With hybrid DFT (HSE06), we obtain for Ge2PbS3 (space group No. 164) (remark: doubtful: it includes the strain energy of another functional's geometry) a ΔEf of -0.23 eV atom⁻¹.
Calculations on Sr2LaZn2 (space group No. 127) with DFT (r2SCAN) yield a ΔEf of -0.14 eV atom⁻¹.
Calculations on CsYSnI6 (space group No. 149) with r2SCAN+rVV10 yield a ΔEf of -1.27 eV atom⁻¹.
With r2SCAN+rVV10, we obtain for Si3As2Se3 (space group No. 2) a ΔEf of -0.24 eV atom⁻¹.
With hybrid DFT (HSE06), we obtain for RbAsSe3 (space group No. 71) a ΔEf of -0.49 eV atom⁻¹.
Calculations on Mg2IrB6 (space group Pbam) with DFT (r2SCAN) yield a ΔEf of -0.32 eV atom⁻¹.
Calculations on AuTe2S (space group No. 2) with r2SCAN+rVV10 yield a ΔEf of 0.04 eV atom⁻¹.
Calculations on Cs2LiTiCl6 (space group No. 164) with DFT-PBEsol yield a ΔEf of -1.94 eV atom⁻¹.
Calculations on NiAgIr3 (space group No. 8) with DFT (r2SCAN) yield a ΔEf of 0.23 eV atom⁻¹.
Calculations on BaLaAgSe3 (space group No. 62) with r2SCAN+rVV10 yield a ΔEf of -1.84 eV atom⁻¹.
Calculations on Nb2Mo2CN2 (space group Imm2) with r2SCAN+SOC yield a ΔEf of -0.62 eV atom⁻¹.
Calculations on PtInSi (space group No. 216) with SG4 yield a ΔEf of -0.36 eV atom⁻¹.
With r2SCAN+rVV10, we obtain for BaTeCl6 (space group C2/m) a ΔEf of -1.57 eV atom⁻¹.
With vdW-DF-cx, we obtain for Nb2PtLi3 (space group No. 25) (remark: doubtful: it includes the strain energy of another functional's geometry) a ΔEf of 0.19 eV atom⁻¹.
Calculations on C18H34Ge4S2 (space group No. 2) with r2SCAN+rVV10 yield a ΔEf of -0.07 eV atom⁻¹.
With RPA@r2SCAN, we obtain for Cr3Mo3Ge2 (space group No. 155) (1/1 superlattice) a ΔEf of -0.13 eV atom⁻¹.